Calculations on Cd₂ZnSeTe₂ in Imm2 with r2SCAN yield a cell volume of 369.0 Å³ and a number of atoms in the cell of 12.